Computed values

1. Hg2GeSe4 (I-4): r2SCAN+rVV10 magnetic moment per formula unit 0.00 μB
2. Ba3LaMg4 (P4/mmm): DFT (r2SCAN) M_tot 0.26 μB per formula unit
3. monoclinic InTeBr (P2_1/c): DFT (PBE) total magnetic moment 0.00 μB/formula unit
4. orthorhombic manganous ferrite (Cmcm): r2SCAN+U net magnetic moment 0.00 μB per formula unit
5. hexagonal Mn3Co3AsP2 (P-62m): DFT (PBE) (remark: another spin order may be lower) net magnetic moment 9.24 μB per formula unit
6. orthorhombic SrHf2N3 (Immm): DFT (r2SCAN) magnetic moment per formula unit 0.00 μB
7. hexagonal Co2AlCu (P-6m2): DFT (PBE) (remark: another spin order may be lower) total magnetic moment 2.16 μB per formula unit
8. cubic iron monosilicide (F-43m): DFT (LDA) net moment 0.00 μB/formula unit
9. CsBiO2 (C2/c): DFT (r2SCAN) net magnetic moment 0.00 μB per formula unit
10. Ti24Ta2O53 (C2): r2SCAN+U total magnetic moment 0.00 μB/formula unit
11. tetragonal Ca4Pt2FeNiN2 (I4/mmm): DFT (PBEsol) (remark: another spin order may be lower) net magnetic moment 1.27 μB/formula unit
12. rhombohedral Ta2VFe3 (R-3m): DFT (PBEsol) (remark: other calculations of this phase find no net moment) net moment per formula unit 2.17 μB
13. CdSnBiAs (Cc): r2SCAN+rVV10 M_tot 0.00 μB per formula unit
14. Ba4TiFeTa2O12 (I4/mmm): DFT (PBEsol) (remark: another spin order may be lower) total magnetic moment per formula unit 4.21 μB
15. monoclinic LaRuB (P2_1/c): DFT (r2SCAN) magnetic moment 0.00 μB/formula unit
16. tetragonal AuThNTe (P4/nmm): r2SCAN+rVV10 total spin moment 0.00 μB per formula unit